Computed values

At the PET-OMat-S (machine-learned potential) level, MgBeSi2P4 in I-4 shows a C44 of 61.45 GPa, a Hill-averaged Poisson ratio of 0.254, a longitudinal wave speed c<sub>L</sub> in a polycrystal of 7.856 km/s, a transverse sound velocity v<sub>t</sub> of the polycrystalline aggregate of 4.509 km/s and a θ<sub>D</sub> from elastic constants of 558.9 K.
At the PET-OMat-S (machine-learned potential) level, tetragonal Zr<sub>2</sub>MoIn in P4/mmm shows a C44 of 47.79 GPa, a Hill-averaged Poisson ratio of 0.307, a longitudinal wave speed c<sub>L</sub> in a polycrystal of 4.690 km/s, a transverse sound velocity v<sub>t</sub> of the polycrystalline aggregate of 2.477 km/s and a θ<sub>D</sub> from elastic constants of 300.2 K.
According to DFT-LDA, tetragonal ordered Hg<sub>0.6</sub>Zn<sub>0.4</sub>Te in I-4m2 has a C44 of 25.16 GPa, a Hill-averaged Poisson ratio of 0.337, a longitudinal wave speed c<sub>L</sub> in a polycrystal of 3.170 km/s, a transverse sound velocity v<sub>t</sub> of the polycrystalline aggregate of 1.571 km/s and a θ<sub>D</sub> from elastic constants of 166.8 K.